First-principles data

BaSn₂Sb₂ [I4/mmm, #139]
functional: r²SCAN+rVV10
DOS(EF): 0.50 per eV per atom